1. AsAuGe [C2]: r2SCAN+rVV10 mean atomic volume 21.3 Å³ per atom
2. Ca3Ni6Pd2Pt [C2/m], Co_Ni, 1 out of 18: HSE06 (remark: doubtful: it includes the strain energy of another functional's geometry) substitution energy -0.18 eV